Simulation summary

Formula  Symmetry  Method  Result
zinc-blende GaAs  F-43m  DFT (PBEsol)  cell volume 181.4 Å³; number of atoms in the cell 8
VWNi₂B₂  #11  DFT (PBE)  cell volume (12 atoms) 120.4 Å³
NbNiGe  #62  DFT (r2SCAN)  conventional cell volume (Z = 4) 169.6 Å³
PbCrF₆  #87  DFT (r2SCAN)  unit cell volume (Z = 2) 287.6 Å³; volume per atom 17.97 Å³